K5AgO2Se in P4/mmm; r²SCAN; calculated Eg (direct) 1.962 eV
ScOF in Pmmn; GGA-PBEsol; calculated Eg (direct) 4.566 eV
Y2SeO5 in Aem2; r²SCAN+rVV10; calculated Eg (direct) 3.575 eV
Cd3Hg2S4Te in Imm2, +3% biaxial strain in the (100) plane, other dimensions held; HSE; calculated Eg (direct) 0.472 eV
K2GeCl6 in I4/m, +4.5% shear strain between [100] and [001]; evGW@r²SCAN; calculated Eg (direct) 5.710 eV
ScInAl2N4 in C2/m; r²SCAN; calculated Eg (direct) 2.500 eV
KAlS2 in I-42d; r²SCAN; calculated Eg (direct) 4.406 eV
K2H2Se in C2/c; HSE; calculated Eg (direct) 4.455 eV
Pb3CdSe4 in C2/m; HSE; calculated Eg (direct) 1.354 eV
LaGaF6 in R-3, on the lattice of LaRhF6; r²SCAN0; calculated Eg (direct) 10.33 eV
AgH4C2N3Se2 in P21/c; evGW0@r²SCAN; calculated Eg (direct) 3.759 eV
In2AlPAs2 in Cm; HSE; calculated Eg (direct) 1.413 eV; hole effective mass (harmonic mean over directions) 0.188 m0
SnO2 in Pnma, (001) surface, 16.9 Å film; HISS; calculated Eg (direct) 4.239 eV [experiment: SnO2 (P42/mnm): band gap 3.5 eV (n-type electrode)]
RbYIn2Cl6 in R3; vdW-DF-cx; calculated Eg (direct) 3.986 eV
CuGa4AlTe8 in P-42m, +3% uniaxial strain along [001], other dimensions held; Hartree-Fock; calculated Eg (direct) 6.320 eV
BeGaAlSe4 in I-4; DD-r²SCANH; calculated Eg (direct) 3.252 eV